formula	space group	theory	remark	calculated extent of unoccupied surface states into the band gap [eV]	calculated band gap narrowing due to occupied surface states [eV]	calculated total extent of surface states into the band gap [eV]
orthorhombic WY3O7	C2221	a search for surface states (r²SCAN)	the crystal distorts in a learned potential	0.00	0.17	0.17